Computed values

* Ta2ReRh (Fm-3m): DFT (r2SCAN) cell volume (Z = 4) 257.4 Å³, volume per atom 16.09 Å³
* Ga2TeSe (#99): DFT (LDA) cell volume 88.94 Å³, number of formula units Z 1
* beta-NiGa: DFT-PBE cell volume (Z = 1) 24.91 Å³
* NaYPd10 (P6/mmm): DFT-PBEsol cell volume 206.6 Å³, number of formula units Z 1, volume per atom 17.22 Å³
* Y2PaC2 (P-3m1): DFT (r2SCAN) cell volume 102.5 Å³, number of formula units Z 1, volume per atom 20.50 Å³
* Hf2MnFe3 (#166): DFT-PBEsol cell volume (hexagonal axes) 243.5 Å³, number of atoms in the cell 18, volume per atom 13.53 Å³
* H2Se (#102): DFT (LDA) cell volume 83.18 Å³, number of formula units Z 2
* CoPtGeSi (#26): DFT-PBEsol cell volume (8 atoms) 110.5 Å³
* SrCuIO6 (#146): r2SCAN+rVV10 cell volume (hexagonal axes) 754.9 Å³, number of atoms in the cell 54, volume per atom 13.98 Å³
* TaWCN (#8): SevenNet-0 (machine-learned potential) cell volume (Z = 2) 87.86 Å³, volume per atom 10.98 Å³
* Y5C (#166): DFT-PBEsol cell volume (hexagonal axes, Z = 3) 481.4 Å³
* CoPd7 (#225): DFT (r2SCAN) cell volume 468.4 Å³, number of atoms in the cell 32
* SrFeSbO5 (#55): r2SCAN+U cell volume (Z = 4) 423.0 Å³
* Lu5Sn3 (#193): DFT (LDA) cell volume 391.4 Å³, number of formula units Z 2
* Ti2Nb7WTe4Se12 (#187): DFT (r2SCAN) cell volume (Z = 1) 567.8 Å³, volume per atom 21.84 Å³
* Sr2Rh2Zn (#71): DFT (r2SCAN) cell volume (10 atoms) 224.2 Å³, volume per atom 22.42 Å³
* LaCuIn2 (#63): DFT-PBEsol cell volume (Z = 4) 362.5 Å³
* Nb5Pd (Cmmm): DFT (r2SCAN) cell volume (Z = 2) 208.9 Å³
* KAgO2 (C2/c): DFT (LDA) cell volume (Z = 4) 293.8 Å³, volume per atom 18.36 Å³
* AgH4SbO4 (#10): PBE+D3(BJ) cell volume (Z = 1) 108.4 Å³
* KRb2P (#225): PBEsol+D3 cell volume (Z = 4) 516.4 Å³
* InAlPAs (Pmc21): DFT (r2SCAN) cell volume (8 atoms) 193.3 Å³
* Fe2Co3RuGe2 (P-4m2): DFT (r2SCAN) cell volume (8 atoms) 96.56 Å³
* Ga2AlInP3As (Cm): GFN1-xTB (tight binding) cell volume (16 atoms) 367.7 Å³
* ordered In0.2Al0.8As (#4): DFT (r2SCAN) cell volume 477.0 Å³, number of atoms in the cell 20
* ZrPtS4 (#10): rev-vdW-DF2 cell volume 122.0 Å³, number of formula units Z 1, volume per atom 20.34 Å³
* enargite-type Cu3SbS4: DFT (r2SCAN) cell volume 309.6 Å³, number of formula units Z 2
* rock-salt NbC (#225): DFT (r2SCAN) cell volume 90.01 Å³, number of atoms in the cell 8, volume per atom 11.25 Å³
* moganite (SiO2): DFT (LDA) cell volume 415.1 Å³, number of formula units Z 12, volume per atom 11.53 Å³
* Ca3LaSb3 (#198): r2SCAN+rVV10 cell volume 866.3 Å³, number of formula units Z 4, volume per atom 30.94 Å³
* SrPdCl6 (#166): rev-vdW-DF2 cell volume (hexagonal axes, 24 atoms) 605.6 Å³
* BiSbTe3 (#160): r2SCAN+rVV10 cell volume (hexagonal axes) 510.5 Å³, number of atoms in the cell 15